DFT results

With HSE06+SOC, we obtain for electrons in Zn2TeSe in Cm, no. 8 a peak thermoelectric power factor per relaxation time at 300 K of 1.4 ×10¹⁰ W/(m K² s), a peak thermoelectric power factor per relaxation time at 600 K of 4.0 ×10¹⁰ W/(m K² s) and a peak thermoelectric power factor per relaxation time at 900 K of 11 ×10¹⁰ W/(m K² s).

Calculations on electrons in GeS2 in P42/nmc with HSE06+SOC yield a peak thermoelectric power factor per relaxation time at 300 K for a thermopower magnitude of 100 μV/K or more of 2.0 ×10¹⁰ W/(m K² s) and a peak thermoelectric power factor per relaxation time at 600 K for a thermopower magnitude of 100 μV/K or more of 58 ×10¹⁰ W/(m K² s).

Calculations on electrons in Bi2Te2Se in P21/m with HSE06+SOC yield a peak thermoelectric power factor per relaxation time at 300 K for a thermopower magnitude of 100 μV/K or more of 21 ×10¹⁰ W/(m K² s).

Calculations on holes in BaSr2Bi2 in P-3m1, no. 164 with HSE06+SOC yield a peak thermoelectric power factor per relaxation time at 600 K of 12 ×10¹⁰ W/(m K² s) and a peak thermoelectric power factor per relaxation time at 900 K of 19 ×10¹⁰ W/(m K² s).

Calculations on electrons in Hf2ZrNi4Bi2Sb2 in I-42m, no. 121 with r²SCAN+SOC (remark: The undoped crystal's own electrons and holes change the coefficient by 10 μV/K or more up to 10¹⁸ per cm³ at 600 K and up to 10¹⁹ at 900 K, and the second set's often at heavier doping and lower temperature too. Those values hang on the gap, and on giving electrons and holes the same relaxation time. HSE06 gives these bands a gap of 0.61 eV) yield a peak thermoelectric power factor per relaxation time at 300 K for a thermopower magnitude of 100 μV/K or more of 13 ×10¹⁰ W/(m K² s).

Calculations on holes in In7AlP8 in F-43m, no. 216 with r²SCAN+SOC yield a peak thermoelectric power factor per relaxation time at 300 K of 15 ×10¹⁰ W/(m K² s), a peak thermoelectric power factor per relaxation time at 600 K of 44 ×10¹⁰ W/(m K² s) and a peak thermoelectric power factor per relaxation time at 900 K of 71 ×10¹⁰ W/(m K² s).

With r²SCAN+SOC, we obtain for electrons in AgHg2InTe4 in I-42m, no. 121 (remark: The undoped crystal's own electrons and holes change the coefficient by 10 μV/K or more up to 10¹⁸ per cm³ at 300 K, up to 10¹⁸ at 600 K and up to 10¹⁹ at 900 K, and the second set's often at heavier doping and lower temperature too. Those values hang on the gap, and on giving electrons and holes the same relaxation time. r2SCAN usually makes a gap too narrow. HSE06 gives these bands a gap of 0.25 eV) a peak thermoelectric power factor per relaxation time at 300 K of 0.53 ×10¹⁰ W/(m K² s), a peak thermoelectric power factor per relaxation time at 600 K of 2.3 ×10¹⁰ W/(m K² s) and a peak thermoelectric power factor per relaxation time at 900 K of 6.2 ×10¹⁰ W/(m K² s).

Calculations on electrons in CdPdF6 in R-3, no. 148 with HSE06+SOC yield a peak thermoelectric power factor per relaxation time at 300 K of 20 ×10¹⁰ W/(m K² s), a peak thermoelectric power factor per relaxation time at 600 K of 32 ×10¹⁰ W/(m K² s) and a peak thermoelectric power factor per relaxation time at 900 K of 34 ×10¹⁰ W/(m K² s).